Calculated properties

When a neutral vacant zinc site in tetragonal GaZn2AgSe4 (I-42m, No. 121) (zinc chemical potential at its upper limit) is calculated with r²SCAN, the unrelaxed formation energy is 3.44 eV and the change of net moment is 0.0 μB. When a neutral Ca vacancy in CaRu2As2 (I4/mmm) (Ca-rich) is calculated with r²SCAN, the unrelaxed formation energy is 3.14 eV and the change of net moment is 0.0 μB. We ran r²SCAN on a neutral vacant bismuth site in rhombohedral Sr6BiAlB6O18 (R-3, No. 148) (bismuth chemical potential at its upper limit) and found that its unrelaxed formation energy is 8.36 eV. When a neutral In vacancy in InSiS3 (P-31m) (In-rich) is calculated with r2SCAN+rVV10, the unrelaxed formation energy is 5.47 eV. When a neutral vacant holmium site in rhombohedral BiHo3K4Te8 (R-3m, No. 166) (holmium chemical potential at its upper limit) is calculated with r2SCAN+rVV10, the unrelaxed formation energy is 7.66 eV and the change of net moment without 4f moments is 1 μB. We ran r²SCAN on a neutral vacant silver site in cubic silver arsenate (P-43n, No. 218) (silver chemical potential at its upper limit) and found that its unrelaxed formation energy is 0.94 eV. We ran r²SCAN on a neutral vacant silicon site in topaz (Al2SiO4F2) (silicon chemical potential at its upper limit) and found that its unrelaxed formation energy is 16.13 eV. We ran r²SCAN on a neutral Co vacancy in Zr6Co16Ge7 (Fm-3m) (site 32f at 0.12 0.12 0.12, Co-rich) and found that its unrelaxed formation energy is 1.16 eV and its change of net moment is 1.4 μB. When a neutral Ti vacancy in Ruddlesden–Popper Sr3Ti2O7 (I4/mmm) (Ti-rich) is calculated with r²SCAN, the unrelaxed formation energy is 17.18 eV and the change of net moment is 2 μB. We ran r²SCAN on a neutral La vacancy in La3Ni4Ge4 (Immm) (site 4j at 0.5 0 0.35, La-rich) and found that its unrelaxed formation energy is 4.50 eV and its change of net moment is 0.0 μB. When a neutral W vacancy in HgWO4 (C2/c) (W-rich) is calculated with r²SCAN, the unrelaxed formation energy is 18.18 eV and the change of net moment is 2 μB. When a neutral vacant sodium site in orthorhombic BiAg2Na4P (Amm2, No. 38) (Wyckoff 4d, x = 0, y = 0.17, z = 0, sodium-rich growth conditions) is calculated with r²SCAN, the unrelaxed formation energy is 1.82 eV. When a neutral vacant boron site in orthorhombic lithium borohydride (boron chemical potential at its upper limit) is calculated with r²SCAN, the unrelaxed formation energy is 8.46 eV and the change of net moment is 1 μB. When a neutral Co vacancy in YCo4B (P6/mmm) (site 2c at 1/3 2/3 0, Co-rich) is calculated with r²SCAN, the unrelaxed formation energy is 1.49 eV and the change of net moment is -1.4 μB. We ran r²SCAN on a neutral vacant oxygen site in monoclinic TeSeO4 (Cc, No. 9) (4a position, fractional coordinates 0.31, 0.11, 0.31, oxygen-rich environment) and found that its unrelaxed formation energy is 2.62 eV and its change of net moment is 0.0 μB. We ran r²SCAN on a neutral vacant oxygen site in orthorhombic indium phosphate (Pnma, No. 62) (8d site (0.13, 0.06, 0.35), O-rich conditions) and found that its unrelaxed formation energy is 4.84 eV and its change of net moment is 0.0 μB. When a neutral vacant bismuth site in tetragonal Bi2ZnBa (I4/mmm, No. 139) (4c site (0, 0.5, 0), under Bi-rich conditions) is calculated with r2SCAN+rVV10, the unrelaxed formation energy is 1.25 eV. We ran r²SCAN on a neutral vacant iron site in orthorhombic Co2FeB (Pnma, No. 62) (iron chemical potential at its upper limit) and found that its unrelaxed formation energy is 1.94 eV and its change of net moment is -2.8 μB. When a neutral O vacancy in LiCa3OsO6 (R-3c) (O-rich) is calculated with r²SCAN, the unrelaxed formation energy is 5.55 eV and the change of net moment is 0.0 μB. When a neutral S vacancy in MgNb2S4 (Pnnm) (site 4g at 0.33 0.87 0, S-rich) is calculated with r²SCAN, the unrelaxed formation energy is 3.90 eV and the change of net moment is 0.0 μB. We ran r²SCAN on a neutral Si vacancy in FeAl3Si2 (Pbcn) (Si-rich) (remark: ends as Al on Si's site beside a vacancy of Al) and found that its unrelaxed formation energy is 2.34 eV and its change of net moment is 0.0 μB. We ran r2SCAN+rVV10 on a neutral vacant tellurium site in rhombohedral ordered ZnTe0.25Se0.75 (R3m, No. 160) (tellurium chemical potential at its upper limit) and found that its unrelaxed formation energy is 4.05 eV and its change of net moment is 0.0 μB. We ran r²SCAN on a neutral vacant silicon site in orthorhombic RhTiSi (Pnma, No. 62) (silicon chemical potential at its upper limit) and found that its unrelaxed formation energy is 3.84 eV and its change of net moment is 0.0 μB. We ran r²SCAN on a neutral vacant strontium site in triclinic Sr3Si2B6O16 (P-1, No. 2) (1a position, fractional coordinates 0, 0, 0, strontium-rich environment) and found that its unrelaxed formation energy is 11.80 eV and its change of net moment is 2 μB. When a neutral vacant niobium site in trigonal Ga2Nb3ZrC2 (P3m1, No. 156) (niobium-rich environment, lattice site 1b: x/a = 1/3, y/b = 2/3, z/c = 0.5) is calculated with r²SCAN, the unrelaxed formation energy is 3.97 eV and the change of net moment is 0.0 μB. When a neutral vacant manganese site in Heusler MnRh2Ge (manganese chemical potential at its upper limit) is calculated with r²SCAN, the unrelaxed formation energy is 0.96 eV and the change of net moment is -6.8 μB. We ran r²SCAN on a neutral vacant lithium site in inverse perovskite lithium barium fluoride (lithium chemical potential at its upper limit) and found that its unrelaxed formation energy is 7.62 eV and its change of net moment is 1 μB. When a neutral Zn vacancy in Ba3Zn2As4 (C2/m) (Zn-rich) is calculated with r2SCAN+rVV10, the unrelaxed formation energy is 2.12 eV and the change of net moment is 0.0 μB. When a neutral vacant tellurium site in orthorhombic Ca4AsNTe (Cmcm, No. 63) (tellurium chemical potential at its upper limit) is calculated with r2SCAN+rVV10, the unrelaxed formation energy is 4.68 eV and the change of net moment is 0.0 μB. We ran r2SCAN+rVV10 on a neutral vacant molybdenum site in hexagonal molybdenum ditelluride (P-6m2, No. 187) (1a position, fractional coordinates 0, 0, 0, molybdenum-rich environment) and found that its unrelaxed formation energy is 4.03 eV and its change of net moment is 2 μB. When a neutral vacant aluminum site in triclinic Al4Sr3O9 (P-1, No. 2) (Wyckoff 2i, x = 0.43, y = 0.81, z = 0.92, aluminum-rich growth) is calculated with r²SCAN, the unrelaxed formation energy is 13.08 eV and the change of net moment is 1 μB. We ran r2SCAN+U on a neutral vacant chromium site in CrPdO2 delafossite (chromium chemical potential at its upper limit) and found that its unrelaxed formation energy is 7.40 eV and its change of net moment is 1.2 μB.